First-principles data

According to r2SCAN meta-GGA, Ca4DyO5 [I4/m, tetragonal] has a spectral width of the transparent region above the lowest plasmon frequency of 3.41 eV, a bandwidth of hyperbolic dispersion of 0.00 eV, a CIELAB chroma of 69, a CIE L* of 36, an a* value of 58 and a b* value of 37.